{"compound": "Co₂LaSi₂Y", "space_group": "P4mm", "method": "DFT (r2SCAN)", "magnetic moment [μB/atom]": 0.00}
{"compound": "Bi₂KO₆Ru", "space_group": "R3", "method": "GAM", "magnetic moment [μB/atom]": 0.30}
{"compound": "ε-Fe2N", "space_group": "P-31m", "experiment": "Fe2N (ζ, Pbcn): saturation moment per atom = 0.033 μB", "method": "DFT (r2SCAN)", "magnetic moment [μB/atom]": 0.63}
{"compound": "RbMn(O2)Cl3", "space_group": "Pcca", "method": "r2SCAN+U+rVV10", "magnetic moment [μB/atom]": 0.00}
{"compound": "Ge₂Si", "space_group": "P4₂/ncm", "method": "DFT (r2SCAN)", "magnetic moment [μB/atom]": 0.00}
{"compound": "CrSn₂", "space_group": "P6₂22", "system": "-1.5% biaxial strain parallel to (0001)", "method": "hybrid DFT (HSE06)", "magnetic moment [μB/atom]": 1.15}
{"compound": "GeTi₂", "space_group": "P6₃/mmc", "method": "DFT (r2SCAN)", "magnetic moment [μB/atom]": 0.00}
{"compound": "CoO₅RaSr₂", "space_group": "I4/mcm", "method": "r2SCAN+U", "magnetic moment [μB/atom]": 0.00}
{"compound": "Cu₁₀FeGe₅S₂₀Zn₄", "space_group": "C2", "method": "DFT (r2SCAN)", "magnetic moment [μB/atom]": 0.00}
{"compound": "V12PtSn3", "space_group": "Pmmm", "method": "DFT (r2SCAN)", "magnetic moment [μB/atom]": 0.00}
{"compound": "Ga₃LuO₆", "space_group": "P2₁/c", "method": "DFT (r2SCAN)", "magnetic moment [μB/atom]": 0.00}
{"compound": "B₂Hf₅Ti₂", "space_group": "Pmma", "method": "DFT (r2SCAN)", "magnetic moment [μB/atom]": 0.00}
{"compound": "LaRhPtAs2", "space_group": "P4/nmm", "method": "DFT (r2SCAN)", "magnetic moment [μB/atom]": 0.00}
{"compound": "Hf₂O₁₂P₂Se", "space_group": "Pc", "method": "r2SCAN+rVV10", "magnetic moment [μB/atom]": 0.00}
{"compound": "MoNbS₈TaZr", "space_group": "Pm", "system": "(2+2) SL", "method": "r2SCAN+D3(BJ)", "magnetic moment [μB/atom]": 0.00}
{"compound": "Ac₃CeO₈Rb₄", "space_group": "R3̄m", "method": "r2SCAN+U", "magnetic moment [μB/atom]": 0.06}
{"compound": "FeO₁₁P₃Si", "space_group": "R3̄c", "method": "r2SCAN+U", "magnetic moment [μB/atom]": 0.00}
{"compound": "CaNp₂O₉Rb₃", "space_group": "P3̄m1", "method": "DFT (r2SCAN)", "magnetic moment [μB/atom]": 0.00}
{"compound": "BaO₆Ta₂", "space_group": "P3̄1m", "method": "B3LYP", "magnetic moment [μB/atom]": 0.00}
{"compound": "Be₂GaLiTe₄", "space_group": "I4̄2m", "method": "HSEsol", "magnetic moment [μB/atom]": 0.00}
{"compound": "CdHgTe₄Zn₂", "space_group": "I4̄", "method": "r2SCAN+rVV10", "magnetic moment [μB/atom]": 0.00}
{"compound": "CrB-type GaNd", "method": "DFT (PBEsol)", "remark": "4f moments left out", "magnetic moment [μB/atom]": 0.00}
{"compound": "CPbY₃", "space_group": "Pm3̄m", "method": "DFT (r2SCAN)", "magnetic moment [μB/atom]": 0.00}
{"compound": "CuLa₅Ni₂", "space_group": "I4/mcm", "method": "DFT (r2SCAN)", "magnetic moment [μB/atom]": 0.16}